Computed values

DFT (r2SCAN) gives La2Hf2O7 [C2/m] a Debye temperature (elastic) of 257.4 K. r²SCAN shifted to the HSE06 gap gives CsHgAsO$_4$ [P-1] a n(0) of 1.76, an ε$_{inf}$ of 3.10, a RI at 589 nm of 1.79, a Δn (long-wavelength limit) of 0.119, a birefringence at 589 nm of 0.130 and an Abbe value of 32. DFT (r2SCAN) gives La$_2$PdPtAl$_2$ [Pmc2$_1$] a D(E$_F$) of 0.38 per eV per atom. DFT (r2SCAN) predicts that PbZnBP$_2$O$_9$ [P-1] has a shear modulus of elasticity of 26.9 GPa, a Young's modulus (Y) of 70.0 GPa, a ν of 0.30, a mass per unit volume of 4.80 g/cm³, a bulk modulus under hydrostatic loading of 49.7 GPa and an elastic anisotropy index Aᵁ of 2.7.